Calculated properties

Q: What does r2SCAN give for Ti4ZnAlN2 (P-6m2)?
A: The Im ε_inter at ħω = 0.5 eV is 50, the Im ε_inter at ħω = 0.75 eV is 44, the Im ε_inter at ħω = 1 eV is 50, the Im ε_inter at ħω = 1.25 eV is 34, the Im ε_inter at ħω = 1.5 eV is 22 and the Im ε_inter at ħω = 2 eV is 17.